| Compound | Symmetry | Theory | Result |
|---|---|---|---|
| Lu6Mn23 | Fm-3m | DFT-r2SCAN | volume of the unit cell 1971 Å³; number of atoms in the cell 116 |
| ZrSeTe | C2/m, monoclinic | r²SCAN+rVV10 | volume of the unit cell (Z = 4) 342.8 Å³ |
| BeHg₃S₄ | P4̄3m, cubic | rSCAN | volume of the unit cell 180.3 Å³; number of formula units Z 1 |
| CaBrF | F-43m | DFT-PBEsol | volume of the unit cell 262.0 Å³; number of atoms in the cell 12; volume per atom 21.83 Å³ |
| Cs₃Pd₂ | R3̄, rhombohedral | DFT-r2SCAN | volume of the unit cell (hexagonal axes, 45 atoms) 1991 Å³; volume per atom 44.24 Å³ |
| Al₄N₃Sb | Pmm2, orthorhombic | DFT-PBEsol | volume of the unit cell (8 atoms) 107.3 Å³ |
| UReB₄ | Cmmm, orthorhombic | DFT-r2SCAN | volume of the unit cell (24 atoms) 247.4 Å³ |
| Cs₂Cu₂Cd₂Se₃S | Cm, monoclinic | vdW-DF2 | volume of the unit cell 653.8 Å³; number of formula units Z 2; volume per atom 32.69 Å³ |
| BaIn₂Pb₂ | I4/mmm, tetragonal | DFT-r2SCAN | volume of the unit cell 339.0 Å³; number of formula units Z 2; volume per atom 33.90 Å³ |
| BaAuIn₂Ge | I4mm, tetragonal | DFT-r2SCAN | volume of the unit cell (Z = 2) 259.9 Å³ |
| ErCu(TeO3)2Cl | P21/c | r²SCAN+U | volume of the unit cell (44 atoms) 718.5 Å³ |
| TaZr₂MoB₈ | Pmmm, orthorhombic | DFT-PBEsol | volume of the unit cell 113.0 Å³; number of atoms in the cell 12 |